CuFeSe2 [P-42m]
functional: PBE+D3
remark: D3 may have made this false; in its own antiferromagnetic order
net moment m per formula unit: 0.00 μ_B

Sn$_{3}$Rh$_{3}$Zr$_{2}$ [P6$_{3}$/mcm, no. 193]
functional: DFT-PBE
net magnetic moment: 0.00 μB per formula unit

PdPt$_{2}$Fe [P4/mmm, no. 123]
functional: hybrid DFT (HSE06)
remark: not the ground state
M$_{tot}$: 4.32 μB per formula unit

MoTi$_{2}$B$_{6}$ [P6/mmm, no. 191]
functional: DFT (r2SCAN)
net moment: 0.00 μB/formula unit

Ti15WO32 [P-4m2]
functional: r²SCANh
remark: the magnetic order is undecided
total magnetic moment: 1.33 μB per formula unit

NpTlK$_{2}$Te$_{4}$ [P2/m, no. 10]
functional: r²SCAN+rVV10
total spin moment: 0.00 μB per formula unit

ZrDy$_{2}$S$_{5}$ [Pnma, no. 62]
functional: hybrid DFT (HSE06)
remark: 4f moments left out
total spin moment: 0.00 μB/formula unit

TaNi$_{2}$O$_{4}$ [P2/m, no. 10]
functional: r²SCAN+U
total spin moment: 0.00 μB per formula unit